CaPd2In7 (space group I4/mmm); DFT (r2SCAN); colour CIELAB (L*) 88; colour CIELAB (a*) -3; colour CIELAB (b*) 2; colour CIELAB (C*) 4
Rb$_2$PoBr$_2$Cl$_4$ (space group I4/m); r²SCAN+rVV10; electron mass (in the ab plane) 0.93 m_e; electron mass (along c) 0.51 m_e
SiO2 (space group P1); DFT (PBEsol); formation energy -2.8 eV per atom [measured: SiO2 (phase not stated): formation enthalpy = -911 kJ/mol, or -3.15 eV/atom (298 K, crystalline)]
CaBi$_3$O$_6$ (space group R$\bar{3}$); HSE06 with spin–orbit coupling; undoped Seebeck coefficient (a, 300 K) 10 μV/K; undoped Seebeck coefficient (a, 600 K) 22 μV/K; undoped Seebeck coefficient (a, 900 K) 32 μV/K; undoped Seebeck coefficient (c, 300 K) 8 μV/K; undoped Seebeck coefficient (c, 600 K) 14 μV/K; undoped Seebeck coefficient (c, 900 K) 17 μV/K
Mg$_7$SiN$_6$ (space group Ibam), conduction electrons; r²SCAN with spin–orbit coupling; highest power factor over relaxation time (300 K) 2.1 ×10¹⁰ W/(m K² s); highest power factor over relaxation time (600 K) 5.8 ×10¹⁰ W/(m K² s); highest power factor over relaxation time (900 K) 10 ×10¹⁰ W/(m K² s)
TlBi$_4$V$_5$W$_4$O$_{32}$ (space group P1); r²SCAN+rVV10; calculated band gap 1.3 eV
C12H14CuO7P2 (space group C2/c); r²SCAN+rVV10; mean Bader charge (Cu) 1.34 e; mean Bader charge (H) 0.24 e; mean Bader charge (C) -0.15 e; mean Bader charge (P) 3.69 e; mean Bader charge (O) -1.46 e
NiBr$_3$ (space group R$\bar{3}$); r²SCAN+U+rVV10; nearest neighbours (Ni–Br) 2.47 Å
Ni2Pd2Pt (space group Immm); DFT (r2SCAN); reflectance (450 nm) 63 %; reflectance (550 nm) 67 %; reflectance (633 nm) 71 %; reflectance (650 nm) 72 %
Ti$_5$Al$_2$ (space group C2/m), pressure: 3 GPa; DFT (r2SCAN); lowest optical phonon at the zone centre (negative if imaginary) 166.4 cm⁻¹
In$_3$PS$_3$ (space group C222$_1$); hybrid DFT (HSE06); formation energy -0.6 eV per atom
4H-SiC/amorphous B$_{0.6}$Ta$_{0.4}$O$_{1.9}$ interface; r²SCAN with hybrid band edges (remark: a learned potential made the glass); hole barrier 2.686 eV
La$_6$P$_3$TeS$_2$ (space group C2/m); r²SCAN+rVV10; states at the Fermi level per eV per atom of its element (La 5d) 0.59; states at the Fermi level per eV per atom of its element (La 4f) 0.093; states at the Fermi level per eV per atom of its element (P 3p) 0.062; states at the Fermi level per eV per atom of its element (Te 5s) 0.002; states at the Fermi level per eV per atom of its element (Te 5p) 0.073; states at the Fermi level per eV per atom of its element (S 3p) 0.058
GeSbAsSe$_5$ (space group C2); r²SCAN+rVV10; formation energy -0.2 eV per atom
CrFe$_2$Ni (space group I$\bar{4}$m2); DFT (r2SCAN); nearest neighbours (Cr–Fe) 2.51 Å; nearest neighbours (Fe–Ni) 2.51 Å
Cmmm BiTi8O7(010) on Fm-3m Cu(111); r²SCAN+rVV10; work of separation 1.98 J/m²; shortest distance across 2.56 Å; contact potential -1.68 eV
CuMnRuO$_6$ (space group P$\bar{3}$1c); r²SCAN+U; formation energy -1.2 eV per atom
MgMn4Ga3 (space group R-3m); DFT (PBEsol); volume 13 Å³ per atom
La2Pd6B (space group P-3m1), neutral Pd-on-La antisite, 27-atom cell, from the pure elements; DFT (PBEsol); formation energy 2.8 eV
Pa2Se4Cl (space group Ima2); hybrid DFT (HSE06); calculated band gap 1.1 eV
Cd$_3$SSe$_2$ (space group Cmc2$_1$); SOGGA11; volume 30 Å³ per atom
SrCaO$_2$ (space group I4$_1$/amd), -1.5% axial strain in the [110] direction; DFT (PBEsol) (remark: without LO-TO splitting); highest zone-center phonon frequency 347 cm⁻¹
Sn$_2$Se$_3$ (space group Pnma); r²SCAN+rVV10; electrons per atom (filled shells, Sn 5s) 1.6; band centre from the valence band top (filled shells, Sn 5s) -6.58 eV; electrons per atom (filled shells, Sn 5p) 1.9; electrons per atom (filled shells, Se 4p) 4.5; band centre from the valence band top (filled shells, Se 4p) -2.74 eV
Sc$_6$AsP$_5$ (space group C2/m); DFT (r2SCAN); mean interband ε2 from 800 to 2500 nm 7.8